## melt-quenched amorphous 25La2O3-38.7ZrO2-36.2TiO2 (mol%)
r²SCAN+rVV10 results
remark: a learned potential made the glass
density: 5.502 g/cm³
Young's modulus: 100.512 GPa
mean coordination of the cations: 6.569
mean bond length: 2.256 Å
formation energy: -3.637 eV/atom

## hexagonal GaCoSc3 in P63/mmc
r²SCAN results
density: 4.462 g/cm³
mean distance to the nearest neighbour: 2.572 Å
lattice constant a: 6.862 Å
lattice constant c: 4.809 Å
mean distance from the Ga site to its 12 nearest neighbours: 3.216 Å

## orthorhombic Ag2Se3 in Fdd2
r²SCAN+rVV10 results
density: 6.09 g/cm³
energy above competing phases: 97 meV/atom
cohesive energy: 2.89 eV/atom

## hexagonal W2NaN3 in P63/mmc
r²SCAN results
density: 11.36 g/cm³
cohesive energy: 5.89 eV/atom
states at Fermi level: 0.138 per eV per atom

## cubic Au4RbSb12 in Im-3
r²SCAN+rVV10 results
density: 8.22 g/cm³
energy above competing phases: 45 meV/atom
cohesive energy: 2.99 eV/atom
states at Fermi level: 0.22 per eV per atom

## MgCd3TeS2Se in Pm
r²SCAN results
density: 4.698 g/cm³
mean distance to the nearest neighbour: 2.554 Å
lattice constant a: 6.987 Å
lattice constant b: 4.310 Å
lattice constant c: 7.421 Å
β of the conventional cell: 90.28 °

## La2Rh4SbAs3 in P-4m2
r²SCAN results
density: 8.86 g/cm³

## MnFe2IrB2 in I41md
r²SCAN results
density: 10.38 g/cm³
energy above competing phases: 59 meV/atom
cohesive energy: 5.63 eV/atom
states at Fermi level: 0.37 per eV per atom

## orthorhombic RuS2 (ruthenium disulfide) in Pnnm
r²SCAN results
density: 5.95 g/cm³
energy above competing phases: 31 meV/atom
cohesive energy: 4.74 eV/atom
measured: RuS2 (Pa-3): cohesive energy 4.87 eV per atom (heats of formation); RuS2 (laurite, pyrite type, Pa-3): density 6 g/cm³

## orthorhombic Al3AuSc2 in Pmm2
r²SCAN results
density: 5.531 g/cm³
mean distance to the nearest neighbour: 2.710 Å
lattice constant a: 3.231 Å
lattice constant b: 4.450 Å
lattice constant c: 7.680 Å
mean distance from the Au site to its 3 nearest neighbours: 2.552 Å

## orthorhombic TiGeNOF9 in P212121
r²SCAN results
density: 3.04 g/cm³
energy above competing phases: -29 meV/atom
cohesive energy: 4.34 eV/atom

## Ag8Ru8O27 in P-1
r²SCAN results
density: 5.73 g/cm³
energy above competing phases: 141 meV/atom
cohesive energy: 4.10 eV/atom
states at Fermi level: 0.23 per eV per atom

## FeSi2 in Cmce
r²SCAN results
density: 5.08 g/cm³
energy above competing phases: -100 meV/atom
cohesive energy: 4.95 eV/atom
measured: density 4.93 g/cm³ (β, orthorhombic, X-ray)

## melt-quenched amorphous 69HfO2-17Al2O3-14ZrO2 (mol%)
r²SCAN+rVV10 results
remark: a learned potential made the glass
density: 7.534 g/cm³
Young's modulus: 149.208 GPa
mean coordination of the cations: 5.947
mean bond length: 2.047 Å
formation energy: -3.580 eV/atom

## Cu2Cd2SnSe5 in C2, no spin
r²SCAN+rVV10 results
density: 5.76 g/cm³
cohesive energy: 3.28 eV/atom
states at Fermi level: 0.005 per eV per atom

## W2Te3 in Cm
r²SCAN+rVV10 results
density: 9.95 g/cm³
energy above competing phases: 58 meV/atom
cohesive energy: 4.91 eV/atom
states at Fermi level: 0.23 per eV per atom